Calculated properties

According to GGA-PBEsol, RuPtAl2 (P4/mmm) has a cell volume V (Z = 1) of 54.11 Å³.

At the PET-OMAD-S+D3(BJ) (machine-learned potential) level, Al2BaS2Se2 (Cccm) shows a cell volume V (Z = 4) of 710.4 Å³ and a volume per atom of 25.37 Å³.

At the GGA-PBEsol level, InGa3AlP5 (Imm2) shows a unit cell volume of 423.5 Å³ and a number of formula units Z of 2.

According to GGA-PBEsol, ZrSeTe (I212121) has a volume of the conventional unit cell of 410.6 Å³, a number of formula units Z of 4 and a volume per atom of 34.22 Å³.

According to r2SCAN+rVV10, La2MgTe4 (R-3m) has a volume of the unit cell (hexagonal axes) of 749.4 Å³, a number of atoms in the cell of 21 and a volume per atom of 35.69 Å³.

At the r2SCAN meta-GGA level, HfCrSc2S6 (R3) shows a cell volume V (hexagonal axes) of 616.2 Å³ and a number of formula units Z of 3.

At the r2SCAN meta-GGA level, lanthanum cobaltite (Pnma) shows a unit-cell volume (Z = 4) of 227.8 Å³.

At the GGA-PBEsol level, Ti3MoSi2Ge2 (Pmm2) shows a cell volume of 120.4 Å³ and a number of formula units Z of 1.

At the vdW-DF-cx level, vanadium(III) oxychloride (Pmmn) shows a unit cell volume of 93.12 Å³, a number of formula units Z of 2 and a volume per atom of 15.52 Å³.

At the HSE12s level, TaNb3Au8 (Immm) shows a cell volume V (24 atoms) of 409.6 Å³.

At the GGA-PBEsol level, PbMgS2 (P4/mmm) shows a unit cell volume (Z = 1) of 88.96 Å³.

At the GGA-PBE level, bcc indium shows a volume of the conventional unit cell of 55.79 Å³, a number of atoms in the cell of 2 and a volume per atom of 27.90 Å³.